* HfS₃(001) (P2₁/m) covered by GeO₂(101̄1) (P3₁21): r2SCAN+rVV10 shortest distance across 2.54 Å
* Mg₂PN₃(100) (Cmc2₁) covered by SiO₂(101̄0) (P3₂21): r2SCAN+rVV10 shortest distance across 1.73 Å
* Ge₂As₂Te₅(0001) (P3̄m1) covered by Zr₅Si₃(0001) (P6₃/mcm): r2SCAN+rVV10 shortest distance across 2.79 Å, interface dipole -1.76 eV
* HfO₂(001) (P4₂/nmc) covered by Th(100) (Fm3̄m): r2SCAN+rVV10 shortest distance across 2.49 Å, interface dipole -0.63 eV